According to r2SCAN, V$_{2}$Mo (I4/mmm, #139) has an Im ε$_{inter}$ at ħω = 3 eV of 21 and an Im ε$_{inter}$ at ħω = 5 eV of 14.

At the r²SCAN+rVV10 level, RbCuZrTe2S (Cmcm) shows an Im ε$_{inter}$ at ħω = 3 eV of 4.0 and an Im ε$_{inter}$ at ħω = 5 eV of 6.9.